Computed values

compound & symmetry & functional & result \\
\hline
Li2BaBi2S2 & R-3m, rhombohedral & r²SCAN+rVV10 & unit cell volume (hexagonal axes, 21 atoms) 605.0 Å³ \\
ordered Cd0.5Zn0.5S & P-4m2, tetragonal & DFT (PBEsol) & volume of the unit cell (4 atoms) 86.92 Å³ \\